## SmCuSb₂ (samarium copper antimonide) (space group P4/nmm)
DFT (r2SCAN) results
unit cell volume: 188.1 Å³
number of formula units Z: 2

## TiSiC₂ (space group P3m1)
MACE-MPA-0 (machine-learned potential) results
unit cell volume (Z = 3): 142.0 Å³
volume per atom: 11.84 Å³

## InGaAsSb (space group R3m)
DFT (LDA) results
unit cell volume (hexagonal axes): 333.1 Å³
number of formula units Z: 3
volume per atom: 27.76 Å³

## Ta₂NbC₃ (tantalum niobium carbide) (space group I4/mmm)
DFT (PBE) results
unit cell volume (Z = 2): 134.6 Å³
volume per atom: 11.22 Å³

## Pb₄MgS₅ (lead magnesium sulfide) (space group R3̄m)
PET-MAD-S 1.6 (machine-learned potential) results
unit cell volume (hexagonal axes): 746.5 Å³
number of atoms in the cell: 30
volume per atom: 24.88 Å³

## InB₃As₄ (space group P4̄3m)
DFT (r2SCAN) results
unit cell volume: 137.2 Å³
number of atoms in the cell: 8

## VW3Si8 (space group Immm)
DFT (PBE) results
unit cell volume: 323.4 Å³
number of atoms in the cell: 24

## intermetallic Sc₃Mg₃Pd₂ (space group P6̄2m)
DFT (r2SCAN) results
unit cell volume (8 atoms): 164.6 Å³